Simulation summary

With r2SCAN meta-GGA, we obtain for Y4Ir3Ag (space group R-3m) an electronic density of states N(E_F) with SO coupling of 0.52 per eV per atom.
With r2SCAN+rVV10, we obtain for Ba4SbSe2 (space group I41/amd) an electronic density of states N(E_F) with SO coupling of 0.37 per eV per atom.
Calculations on ScMgAuZn intermetallic (space group F-43m) with r2SCAN meta-GGA yield an electronic density of states N(E_F) with SO coupling of 0.51 per eV per atom.
Calculations on yttrium niobium tin carbide (Y4Nb2Sn3C3) (space group C2/c) with r2SCAN meta-GGA yield an electronic density of states N(E_F) with SO coupling of 0.38 per eV per atom.